First-principles data

Q: What does r2SCAN+rVV10 with HSE06 band edges give for Pm-3m Cu3Au(111) on P63/mmc MoSe2(0001) (remark: this method failed a lab check: a barrier's change between two metals on one substrate)?
A: The electron barrier is 0.46 eV and the hole barrier is 0.95 eV.

Q: What does r2SCAN+rVV10 with HSE06 band edges give for Rh(001) on lithium niobate-type LiTaO3(10−10)?
A: The electron barrier is 1.79 eV.

Q: What does r2SCAN+rVV10 with HSE06 band edges give for Im-3m Cr(100) on 6H SiC(10-10) (remark: this method failed a lab check: a barrier's change between two metals on one substrate)?
A: The electron barrier is 1.51 eV and the hole barrier is 1.40 eV.

Task: estimate the r2SCAN with HSE06 band edges result for the CdS(000-1)–Mo3Ga interface (remark: this method failed its lab check).
Answer: electron barrier 0.61 eV and hole barrier 1.56 eV

Task: estimate the r2SCAN with HSE06 band edges result for the GaSb(110)–HfN interface (remark: this method failed a lab check: a barrier's change between two contacts on one III–V crystal; this method failed a lab check: a barrier's change between two nitrides or other such compounds on Si or Ge).
Answer: electron barrier 0.623 eV and hole barrier -0.0858 eV

Task: estimate the r2SCAN+rVV10 with HSE06 band edges result for R-3m Sb(0001) on I-43d Sc4C3(110) (remark: this method failed a lab check: a barrier's change between two metals on one substrate).
Answer: electron barrier 1.08 eV and hole barrier -0.11 eV

Task: estimate the r2SCAN with hybrid band edges result for amorphous Si0.6Zr0.4O1.22N0.52 on 4H-SiC (remark: a learned potential made the glass; this method failed a lab check: barrier for electrons).
Answer: electron barrier 0.852 eV

Q: What does r2SCAN+rVV10 with HSE06 band edges give for R-3m PdCoO2(01-15) on P4mm BaTiO3(100), lattice match 2 (remark: this method failed a lab check: a barrier's change between two metals on one substrate)?
A: The electron barrier is 1.17 eV and the hole barrier is 2.11 eV.

Task: estimate the r2SCAN+rVV10 with HSE06 band edges result for Pm-3m NiAl(110) on Pca21 HfO2(110) (remark: this method failed a lab check: a barrier's change between two metals on one substrate).
Answer: electron barrier 2.26 eV and hole barrier 3.78 eV

Task: estimate the r2SCAN with hybrid band edges result for a GaN channel with an amorphous B0.7Y0.3O1.5 dielectric (remark: a learned potential made the glass; this method failed a lab check: barrier for electrons).
Answer: electron barrier 3.401 eV

Task: estimate the r2SCAN with HSE06 band edges result for the AlGaSb2(001)–Ga interface (remark: this method failed a lab check: a barrier's change between two contacts on one III–V crystal; this method failed a lab check: a barrier's change between two nitrides or other such compounds on Si or Ge).
Answer: electron barrier 0.621 eV and hole barrier 0.227 eV

Q: What does r2SCAN+rVV10 with HSE06 band edges give for I4/mcm TiSb2(110) on P-1 HfZrO4(110) [baddeleyite (110)] (remark: this method failed a lab check: a barrier's change between two metals on one substrate)?
A: The electron barrier is 1.31 eV and the hole barrier is 4.06 eV.